Computed values

Ga7AlAs8 (F-43m), In on Al's site by the study of a defect (r²SCAN, against HSE06's band edges) → defect's formation energy in mid-gap, under the growth that favours it 0.17 eV, defect's formation energy in mid-gap on its cheapest site, under the growth that favours it 0.17 eV
Sc2Se2S (C2/m), interstitial H by the study of a defect (r²SCAN, against HSE06's band edges) → defect's formation energy in mid-gap, under the growth that favours it 1.18 eV
rhombohedral GeAs₂Se₄ (R-3m, no. 166), vanadium substituting for As by the study of a defect (r²SCAN+rVV10, against HSE06's band edges) → defect's formation energy in mid-gap, under the growth that favours it -0.43 eV, defect's formation energy in mid-gap on its cheapest site, under the growth that favours it -0.43 eV
monoclinic MgAu₂HfO₄ (C2/c, no. 15), N_O defect by the study of a defect (r²SCAN, against HSE06's band edges, with one trapped carrier's self-interaction removed) → defect's formation energy in mid-gap, under the growth that favours it 3.84 eV
monoclinic IrSi₃As₃ (Cm, no. 8), Hᵢ defect by the study of a defect (r²SCAN, against HSE06's band edges) → defect's formation energy in mid-gap, under the growth that favours it 1.61 eV